Computed values

Q: What does HSE06 give for ordered Cd<sub>0.75</sub>Zn<sub>0.25</sub>Se in R3m (remark: without LO-TO splitting)?
A: The highest optical phonon frequency at Γ is 222 cm⁻¹.

Q: What does r2SCAN+rVV10 give for Ag<sub>2</sub>SSe<sub>3</sub>SiSr in P1 (remark: without LO-TO splitting)?
A: The highest optical phonon frequency at Γ is 498 cm⁻¹.

Q: What does optB86b-vdW give for GeLiLuPd in F-43m (remark: without LO-TO splitting)?
A: The highest optical phonon frequency at Γ is 350 cm⁻¹.

Task: estimate the PET-MAD-S 1.6 (machine-learned potential) result for ordered Cd<sub>0.5</sub>Hg<sub>0.5</sub>S in R3m (remark: without LO-TO splitting).
Answer: highest optical phonon frequency at Γ 292 cm⁻¹

Q: What does vdW-DF2 give for CdCl2 in R-3m (remark: without LO-TO splitting)?
A: The highest optical phonon frequency at Γ is 209 cm⁻¹.

Task: estimate the r2SCAN+rVV10 result for ZrTe4 in P4/mcc (remark: without LO-TO splitting).
Answer: highest optical phonon frequency at Γ 218 cm⁻¹

Task: estimate the HSE06 result for BrKO<sub>2</sub>Se in P2<sub>1</sub>/m (remark: without LO-TO splitting).
Answer: highest optical phonon frequency at Γ 936 cm⁻¹

Q: What does r²SCAN give for half-Heusler GeNiZr (remark: without LO-TO splitting)?
A: The highest optical phonon frequency at Γ is 249 cm⁻¹.

Task: estimate the r²SCAN result for F<sub>6</sub>PdTl<sub>2</sub> in Fm-3m (-0.75% uniaxial deformation along [110]) (remark: without LO-TO splitting).
Answer: highest optical phonon frequency at Γ 590 cm⁻¹

Q: What does r²SCAN give for BeHg<sub>2</sub>MgTe<sub>4</sub> in P-4m2 (remark: without LO-TO splitting)?
A: The highest optical phonon frequency at Γ is 415 cm⁻¹.

Q: What does PBEsol give for manganese(II) hexafluorotitanate (MnTiF<sub>6</sub>) in R-3 (remark: without LO-TO splitting)?
A: The highest optical phonon frequency at Γ is 595 cm⁻¹.

Q: What does HSE12 give for AlNb in Fd-3m (remark: without LO-TO splitting)?
A: The highest optical phonon frequency at Γ is 309 cm⁻¹.